Computed values

PBEsol gives MnZnSe2 (P3m1) (remark: other calculations of this phase find no net moment) a net magnetic moment per formula unit of 5.0 μB. r2SCAN gives MgRuB (#70) a net magnetic moment per formula unit of 0.00 μB. r²SCAN+U predicts that Cu3Nb2Tc2O12 (Pn-3) has a net moment per formula unit of 3.00 μB. r2SCAN gives Pt6AsTe3 (R3m) a net magnetic moment of 0.00 μB per formula unit. r2SCAN gives Lu2PtGa (#225) a net moment per formula unit of 0.00 μB. r²SCAN+rVV10 predicts that MnF2·2H2O (#12) has a magnetic moment of 0.00 μB per formula unit. r2SCAN gives trinickel tetrasulfide (Ni3S4) (#227) a magnetic moment of 0.25 μB per formula unit. HSE06 predicts that Na2CdZrO4 (#13) has a total magnetic moment per formula unit of 0.00 μB.